Calculated properties

Q: What does HSE06 + spin-orbit coupling give for the AlGaN (62.5% Al)/GaN heterojunction, coherently strained to (0001)-oriented GaN (remark: this method failed a lab check: barrier for holes)?
A: The valence band step from GaN to Al0.625Ga0.375N is -0.362 eV.

Task: estimate the DFT-r2SCAN result for Al3 Pd2 Sr1 [P6/mmm].
Answer: elastic stiffness C11 144 GPa, elastic stiffness C12 65.2 GPa, elastic stiffness C13 73.6 GPa, elastic stiffness C33 175 GPa and elastic stiffness C44 55.7 GPa

Q: What does r2SCAN+D3(BJ) give for As2 Br1 I1 Se2 [Pm]?
A: The max. Γ phonon freq. (computed cell) is 254.4 cm⁻¹ and the enthalpy of mixing ΔH_mix from the P21/m end members AsSeBr and AsSeI is 0.915 meV per atom.

Task: estimate the N12 result for Fe1 Pd1 Pt2 [P4/mmm] (uniaxial strain ε = -1.5% along [110]).
Answer: frequency of the lowest Γ-point optical mode (negative values denote imaginary frequencies) 87.03 cm⁻¹

Task: estimate the r2SCAN+rVV10 result for Br8 Pb3 Sr1 [R-3m].
Answer: depth of the monolayer conduction band minimum below the vacuum level 3.83 eV, out-of-plane distance between a layer's outermost nuclei 3.33 Å, single-layer strain on separation from the parent crystal -1.3 %, basal spacing of the crystal 6.09 Å and closest interlayer contact distance 3.87 Å

Q: What does PET-OMAD-S+D3(BJ) (machine-learned potential) give for Al1 Au2 Ga1 O4 [P-6m2]?
A: The frequency of the lowest Γ-point optical mode (negative values denote imaginary frequencies) is 26.83 cm⁻¹, the lattice thermal conductivity at 300 K, averaged over x, y and z is 27.93 W m⁻¹ K⁻¹, the basal-plane (⊥ c) lattice thermal conductivity at T = 300 K is 30.35 W m⁻¹ K⁻¹, the c-axis κ_lat at 300 K is 23.10 W m⁻¹ K⁻¹ and the average lattice thermal conductivity of the isotopically pure crystal at 300 K is 28.09 W m⁻¹ K⁻¹.

Q: What does DFT-PBEsol give for Pd1 Si3 Zr3 [C2/m]?
A: The mean density of states in a window of roughly ±0.4 eV centred on E_F is 0.451 states/eV per atom.

Q: What does DFT-r2SCAN give for Cu2Au2Ga [C2/c]?
A: The average Cu Bader charge is 0.22 e, the average Au Bader charge is -0.51 e and the average Ga Bader charge is 0.59 e.